compound & symmetry & system & method & remark & result & lab value \\
\hline
ZrVSe$_2$Te$_2$ & P2/m & - & rVV10 & - & volume 26.3 Å³/atom & - \\
Sc$_2$Ni$_2$Cu & Immm & - & DFT-r2SCAN & - & bulk modulus 122 GPa & - \\
Tl$_2$MoF$_5$ & C2/c & - & r2SCAN+U & - & energy above hull 0.0 meV/atom; density 6.88 g/cm³; formation energy with spin-orbit coupling -2.355 eV/atom & - \\
TiPt$_7$ & I4/mmm & - & BEEF-vdW & - & formation energy -0.45 eV/atom & - \\
Sr4Rh2TiO9 & P321 & - & r2SCAN shifted to the HSE06 gap & - & onset of direct absorption at 1 per μm 3.83 eV; calculated onset above band gap 0.00 eV; onset of direct absorption at 10 per μm 3.86 eV; direct absorption at 589 nm 0.00 per μm; efficiency of an ideal solar cell 0.5 μm thick by direct absorption 0.2 % & - \\
Mn$_2$FeS$_3$ & P4/nmm & - & DFT-PBEsol & - & volume 15.4 Å³/atom & - \\
ScAl$_2$CON & R-3m & CB electrons & r2SCAN + SOC & The undoped crystal's own electrons and holes change the coefficient by 10 μV/K or more up to 10¹⁹ per cm³ at 600 K and up to 10²⁰ at 900 K, and the second set's often at heavier doping and lower temperature too. Those values, of which some even have their sign reversed, hang on the gap, and on giving electrons and holes the same relaxation time. r2SCAN usually makes a gap too narrow. HSE06 gives these bands a gap of 1.08 eV & highest power factor over relaxation time (300 K) 11 ×10¹⁰ W/(m K² s); highest power factor over relaxation time (600 K) 33 ×10¹⁰ W/(m K² s); highest power factor over relaxation time (900 K) 53 ×10¹⁰ W/(m K² s) & - \\
Ca2Ag3InGe4 & P-4m2 & - & DFT-r2SCAN & - & density 6.32 g/cm³ & - \\
VSiF$_6$ & R-3 & - & r2SCAN+U & - & rms displacement along one axis at 298 K (V) 0.081 Å; rms displacement along one axis at 298 K (Si) 0.078 Å; rms displacement along one axis at 298 K (F) 0.106 Å & - \\
K$_2$PbCu(NO$_2$)$_6$ (potassium lead copper hexanitrite) & Fmmm & - & r2SCAN+U & - & field gradient Vzz (K) -0.49 ×10²¹ V/m²; field gradient's asymmetry (K) 0.62; quadrupole coupling size (K) 0.721 MHz; highest NQR line (K) 0.383 MHz; field gradient Vzz (Pb) -9.35 ×10²¹ V/m²; field gradient's asymmetry (Pb) 0.15 & - \\
VCr3 & Immm & - & DFT-r2SCAN & - & colour CIELAB (L*) 80; colour CIELAB (a*) -1; colour CIELAB (b*) 0.00; colour CIELAB (C*) 1 & - \\
Zr6Ge2B & P-62m & - & DFT-r2SCAN & - & resistivity times mean free path along worst axis 33.3 ×10⁻¹⁶ Ω m² & - \\
CaSc$_2$Te$_4$ & P2/m & - & r2SCAN+rVV10 & - & bulk modulus 40 GPa & - \\
Sr$_6$Ag$_2$Zn & Fmmm & - & DFT-r2SCAN & - & elastic constant (C11) 35.7 GPa; elastic constant (C12) 10.9 GPa; elastic constant (C13) 16.7 GPa; elastic constant (C22) 34.2 GPa; elastic constant (C23) 11.2 GPa; elastic constant (C33) 35.7 GPa & - \\
CaHBr(001)/GdGaO$_3$(001) junction & - & - & r2SCAN+rVV10 with HSE06 band edges & 4f levels left out & valence offset (film less substrate) -0.398 eV; conduction offset (film less substrate) -1.07 eV & - \\
Y$_2$Sc$_4$Te$_9$ & P-3c1 & - & r2SCAN+rVV10 & - & gap slope with pressure -53.0 meV/GPa; calculated gap slope with log volume 2.76 eV; calculated least direct gap slope with log volume 2.46 eV; hydrostatic bulk modulus 52.1 GPa & - \\
Ba2SrCa & Cmmm & - & DFT-r2SCAN & - & volume 57.3 Å³/atom & - \\
Sr2LaF8 & Immm & - & DFT-r2SCAN & - & energy above hull 57 meV/atom; cohesive energy 5.22 eV/atom; density 5.06 g/cm³ & - \\
cubic perovskite caesium cadmium fluoride & Pm-3m & - & DFT-r2SCAN & - & bulk over shear modulus 2.29; longitudinal sound speed 4.29 km/s; transverse sound speed 2.26 km/s; mean sound speed 2.52 km/s; Debye temperature 287 K; minimum lattice thermal conductivity 0.72 W/(m K) & longitudinal speed of sound = 4.226 km/s (perovskite (cubic), 298 K, Hill average from single-crystal constants, ultrasonic pulse), Debye temperature = 284.2 K (perovskite (cubic), 298 K, from elastic constants, from room-temperature elastic constants, Hill average) \\
CsNO$_3$ (caesium nitrate) & R3m & - & r2SCAN+rVV10 & - & density 3.63 g/cm³; energy above competing phases 23 meV/atom; cohesive energy 3.94 eV/atom & CsNO3 (α): density = 3.685 g/cm³ (293 K) \\
SeS (selenium monosulfide) & P1 & at 3 GPa & DFT (LDA) & - & calculated smallest direct gap 1.456 eV & - \\
Cr$_2$Ni$_9$Ga & P4/mmm & - & DFT-r2SCAN & - & field gradient Vzz (Cr) 0.48 ×10²¹ V/m²; field gradient's asymmetry (Cr) 0.00; quadrupole coupling size (Cr) 1.75 MHz; highest NQR line (Cr) 0.875 MHz; field gradient Vzz (Ga) 0.07 ×10²¹ V/m²; field gradient's asymmetry (Ga) 0.00 & - \\
HfMnCoRh & F-43m & - & PBEsol+DMFT & - & calculated band gap 0.00 eV & - \\
MoPt$_6$Cu & P4/mmm & - & DFT-r2SCAN & metallic, and in good metals electrons carry most of the heat & bulk over shear modulus 2.69; longitudinal sound speed 4.60 km/s; transverse sound speed 2.29 km/s; mean sound speed 2.57 km/s; Debye temperature 312 K; minimum lattice thermal conductivity 0.85 W/(m K) & - \\